Calculated properties

Within r²SCAN+rVV10, amorphous Sb32Ge5Se63 (remark: a learned potential made the glass) is found to have a phonon entropy S_ph (T = 300 K) of 5.30 k_B per atom and a ZPVE of 22.9 meV per atom. Within r2SCAN, Mg₂Pd₃Zn in Cmmm is found to have an E above hull of 6 meV per atom, a cohesive energy (E_coh) of 3.55 eV atom⁻¹, a density of states at the Fermi level of 0.24 per eV per atom, a γ_bare of 3.42 mJ/(mol K²) and a calculated density of 7.97 g/cc. AmI5 in Cm was studied in r²SCAN+rVV10, where its cohesive energy (E_coh) equals 2.51 eV atom⁻¹, its density of states at the Fermi level equals 0.60 per eV per atom, its γ_bare equals 8.46 mJ/(mol K²), its calculated density equals 5.65 g/cc and its formation energy per atom including spin-orbit coupling equals -0.864 eV atom⁻¹. Na17Li3H2(CH3)2(CN2)8 in P1 was studied in a learned potential, harmonic, at constant volume, without any electrons' part, on a structure that the potential relaxed and DFT didn't, where its lattice specific heat C_v at 298 K (harmonic phonons, ML potential) equals 923 J/(mol K). KCoNpS3 in P21/m was studied in r2SCAN, where its E above hull equals 32 meV per atom, its cohesive energy (E_coh) equals 4.59 eV atom⁻¹, its density of states at the Fermi level equals 0.19 per eV per atom, its γ_bare equals 2.70 mJ/(mol K²), its calculated density equals 4.73 g/cc and its formation energy per atom including spin-orbit coupling equals -1.450 eV atom⁻¹. Within r2SCAN, La2AuGa3Al4 in P-4m2 is found to have an E above hull of 41 meV per atom, a cohesive energy (E_coh) of 4.03 eV atom⁻¹, a density of states at the Fermi level of 0.23 per eV per atom, a γ_bare of 5.5 mJ/(mol K²), a calculated density of 6.43 g/cc and a formation energy per atom including spin-orbit coupling of -0.625 eV atom⁻¹. Pt₂Pd₂Cd in Immm was studied in PBEsol+DMFT, where its coefficient of the T-linear term in the electronic heat capacity equals 9.745 mJ/(mol K²). Within PBEsol+DMFT, Ni₇Ag in Fm3̄m (at the lattice parameters of Cu₇Ag) is found to have a coefficient of the T-linear term in the electronic heat capacity of 229.60 mJ/(mol K²).